Computed values

crystal, symmetry, method, result
NpOs₂Si₂, I4/mmm, r2SCAN meta-GGA, abs(m_spin) on Np (SOC) 3.39 μB; net μ_spin (SOC) 3.49 μB per formula unit
MnGaICl4, C2/m, r2SCAN+U+rVV10, abs(m_spin) on Mn (SOC) 4.43 μB